{"compound": "hexagonal RuCo3Sc2", "space_group": "P63/mmc", "method": "r2SCAN meta-GGA", "site moments (Sc) [μB]": -0.30, "site moments (Co) [μB]": 1.71, "site moments (Ru) [μB]": 0.49}
{"compound": "CsPu(PO4)2", "space_group": "P-3", "method": "r2SCAN+U", "site moments (Pu) [μB]": 2.86}
{"compound": "hexagonal Fe5La", "space_group": "P6/mmm", "method": "r2SCAN meta-GGA", "site moments (La) [μB]": -0.38}
{"compound": "orthorhombic NiLa5Te2", "space_group": "Pbam", "method": "r2SCAN+rVV10", "site moments (Ni) [μB]": 0.25}
{"compound": "CuMnTeO6", "space_group": "P42nm", "method": "r2SCAN meta-GGA", "site moments (Cu) [μB]": -0.79, "site moments (Mn) [μB]": 2.73}
{"compound": "tetragonal NiCoMn6", "space_group": "P4/mmm", "method": "r2SCAN meta-GGA", "site moments (Co) [μB]": 1.21, "site moments (Ni) [μB]": 0.23}
{"compound": "monoclinic LiCmP4O12", "space_group": "C2/c", "method": "r2SCAN meta-GGA", "site moments (Cm) [μB]": 6.48}
{"compound": "monoclinic VKPS5", "space_group": "C2/m", "method": "r2SCAN+rVV10", "site moments (V) [μB]": 1.04}
{"compound": "cubic Cr3Nb3N", "space_group": "Fd-3m", "method": "r2SCAN meta-GGA", "site moments (Nb) [μB]": -0.04}
{"compound": "tetragonal GaZrY", "space_group": "P4/nmm", "method": "r2SCAN meta-GGA", "site moments (Zr) [μB]": 0.09}
{"compound": "hexagonal Fe3MnZr2", "space_group": "P63/mmc", "method": "r2SCAN meta-GGA", "site moments (Zr) [μB]": -0.81, "site moments (Mn) [μB]": 3.05, "site moments (Fe) [μB]": 2.48}
{"compound": "MnRh3In2", "space_group": "P-3m1", "method": "r2SCAN meta-GGA", "site moments (Mn) [μB]": 4.10}
{"compound": "NaCeP2O7", "space_group": "Pnma", "method": "r2SCAN+U", "site moments (Ce) [μB]": 0.95}
{"compound": "orthorhombic ZnMgCsF6", "space_group": "Imma", "method": "r2SCAN meta-GGA", "site moments (Zn) [μB]": 0.29}
{"compound": "triclinic NiPb2CsCl8", "space_group": "P-1", "method": "r2SCAN+U+rVV10", "site moments (Ni) [μB]": 1.41}
{"compound": "monoclinic PuFeSr2O6", "space_group": "P21/c", "method": "r2SCAN+U", "site moments (Fe) [μB]": 3.98, "site moments (Pu) [μB]": 2.92}
{"compound": "tetragonal GaMn6CrN2", "space_group": "P4/mmm", "method": "r2SCAN meta-GGA", "site moments (Cr) [μB]": -3.75, "site moments (Ga) [μB]": -0.10, "site moments (N) [μB]": -0.05}
{"compound": "tetragonal ZrMg3Sc2", "space_group": "P4/mmm", "method": "r2SCAN meta-GGA", "site moments (Sc) [μB]": 0.10, "site moments (Zr) [μB]": -0.07}
{"compound": "rhombohedral NiFe4Ge2", "space_group": "R-3m", "method": "r2SCAN meta-GGA", "site moments (Ni) [μB]": 0.27, "site moments (Ge) [μB]": -0.05}
{"compound": "monoclinic AuPt6Rh", "space_group": "C2/m", "method": "r2SCAN meta-GGA", "site moments (Rh) [μB]": 1.13, "site moments (Au) [μB]": 0.07}
{"compound": "LaCoZn2Ga", "space_group": "P4/mmm", "method": "r2SCAN meta-GGA", "site moments (La) [μB]": 0.10, "site moments (Co) [μB]": 0.78}
{"compound": "orthorhombic MnMg2LaN4", "space_group": "Pmn21", "method": "r2SCAN meta-GGA", "site moments (Mn) [μB]": 1.57}
{"compound": "tetragonal PuAgSe2", "space_group": "P-421m", "method": "r2SCAN+rVV10", "site moments (Pu) [μB]": 4.82, "site moments (Se) [μB]": -0.07}
{"compound": "trigonal SnFe8Nb3", "space_group": "P3m1", "method": "r2SCAN meta-GGA", "site moments (Sn) [μB]": -0.03}
{"compound": "orthorhombic MnMg3N4", "space_group": "Pmn21", "method": "r2SCAN meta-GGA", "site moments (Mn) [μB]": 0.95}
{"compound": "orthorhombic URb2Br5", "space_group": "Pnma", "method": "r2SCAN+U", "site moments (U) [μB]": 2.79}
{"compound": "rhombohedral U3Na4S8", "space_group": "R-3m", "method": "r2SCAN+rVV10", "site moments (U) [μB]": 1.92}
{"compound": "triclinic OsPbBa2O6", "space_group": "P-1", "method": "r2SCAN meta-GGA", "site moments (Os) [μB]": 0.90}
{"compound": "Cr2MnCo", "space_group": "P4mm", "method": "r2SCAN meta-GGA", "site moments (Mn) [μB]": 3.35, "site moments (Co) [μB]": 1.36}
{"compound": "SrPaCl6", "space_group": "R-3", "method": "r2SCAN+rVV10", "site moments (Pa) [μB]": 0.93}
{"compound": "tetragonal SnAlSc6", "space_group": "P4/mmm", "method": "r2SCAN meta-GGA", "site moments (Al) [μB]": -0.06, "site moments (Sn) [μB]": -0.07}
{"compound": "rhombohedral Ga3Co3Ge", "space_group": "R-3m", "method": "r2SCAN meta-GGA", "site moments (Co) [μB]": 0.60}